DFT results

Al in place of Si at the interface of MoSi2(110) on Si(001), 0.56×10¹⁴ per cm²
functional: r²SCAN
remark: an idealized interface; this method failed its lab check
segregation energy (from the interior of Si): -1.51 eV
segregation energy (from the interior of MoSi2): -0.38 eV
shift of the electron barrier (doped less clean): -0.01 eV

Se in place of Si at the interface of C54-TiSi2(311) on Si(111), 0.43×10¹⁴ per cm²
functional: r²SCAN
remark: the contact is strongly strained; an idealized interface; this method failed its lab check
segregation energy (from the interior of Si): -2.06 eV
segregation energy (from the interior of C54-TiSi2): -0.54 eV

Mg_Ga at the Pt(001)/GaAs(001) interface, 1.56×10¹⁴ per cm²
functional: r²SCAN
remark: the reference site may not be converged; an idealized interface; this method failed its lab check on Si and Ge
segregation energy (from the interior of GaAs): -0.57 eV

interstitial O at the NiSi0.5Ge0.5(10-1)/Si0.5Ge0.5(111) interface, 1.88×10¹⁴ per cm²
functional: HSE06
remark: another sort of site lies lower; an idealized interface; the same calculation in r2SCAN failed its lab check
segregation energy (from the interior of Si0.5Ge0.5): -0.55 eV
segregation energy (from the interior of NiSi0.5Ge0.5): -3.52 eV
partition energy (inside NiSi0.5Ge0.5 less inside Si0.5Ge0.5): 2.97 eV
shift of the electron barrier (doped less clean): -0.01 eV

C substituting for Si at the WSi2(110)/Si(001) interface, 1.12×10¹⁴ per cm²
functional: r²SCAN
remark: another sort of site lies lower; an idealized interface; this method failed its lab check
segregation energy (from the interior of Si): -0.74 eV
segregation energy (from the interior of WSi2): -2.89 eV
partition energy (inside WSi2 less inside Si): 2.14 eV
shift of the electron barrier (doped less clean): -0.02 eV

La occupying the Ti site at the junction of C49 TiSi2(010) with Si(001), 1.69×10¹⁴ per cm²
functional: r²SCAN
remark: the contact is strongly strained; a lone dopant may differ; an idealized interface; this method failed its lab check
segregation energy (from the interior of C49-TiSi2): -3.61 eV

NiSi2(111)/Si(111) interface (type B) with Mo substituted for Ni, 1.95×10¹⁴ per cm²
functional: HSE06
remark: another sort of site lies lower; a nearly equal site gives another shift; a lone dopant may differ; an idealized interface; the same calculation in r2SCAN failed its lab check
segregation energy (from the interior of NiSi2): 0.87 eV
shift of the electron barrier (doped less clean): -0.59 eV

C in place of Si at the interface of NiSi(101) on Si(111), 1.95×10¹⁴ per cm²
functional: HSE06
remark: another sort of site lies lower; a lone dopant may differ; an idealized interface; the same calculation in r2SCAN failed its lab check
segregation energy (from the interior of Si): -0.53 eV
segregation energy (from the interior of NiSi): -2.65 eV
partition energy (inside NiSi less inside Si): 2.12 eV
shift of the electron barrier (doped less clean): 0.26 eV

Te_As at the Au(001)/GaAs(001) interface, 0.78×10¹⁴ per cm²
functional: r²SCAN
remark: the reference site may not be converged; an idealized interface; this method failed its lab check on Si and Ge
segregation energy (from the interior of GaAs): -0.77 eV

N substituting for Si at the TiSi(001)/Si(111) interface, 0.49×10¹⁴ per cm²
functional: r²SCAN
remark: another sort of site lies lower; the contact is strongly strained; an idealized interface; this method failed its lab check
segregation energy (from the interior of Si): -1.66 eV
segregation energy (from the interior of TiSi): -1.15 eV

TiN(001) film on In0.5Ga0.5As(001) substrate, Se on the As site at the interface, 0.72×10¹⁴ per cm²
functional: r²SCAN
remark: the reference site may not be converged; an idealized interface; this method failed its lab check on Si and Ge
segregation energy (from the interior of In0.5Ga0.5As): -1.07 eV

F as an interstitial at the interface of SiO2 on Si(001), graded model, 1.69×10¹⁴ per cm²
functional: r²SCAN
remark: another sort of site lies lower; a nearly equal site gives another shift; an idealized interface; this method failed its lab check
segregation energy (from the interior of Si): -1.46 eV
potential step from the dopant (rise of SiO2's bands against Si's): 0.13 eV

P_As at the Al0.5Ga0.5As/GaAs(001) interface, 1.56×10¹⁴ per cm²
functional: HSE06
segregation energy (from the interior of GaAs): -0.06 eV
segregation energy (from the interior of Al0.5Ga0.5As): 0.00 eV
partition energy (inside Al0.5Ga0.5As less inside GaAs): -0.06 eV
shift of the band offsets (Al0.5Ga0.5As less GaAs): 0.00 eV

P_Ge at the GaAs/Ge(001) heterointerface, 1.55×10¹⁴ per cm²
functional: HSE06
segregation energy (from the interior of Ge): -0.17 eV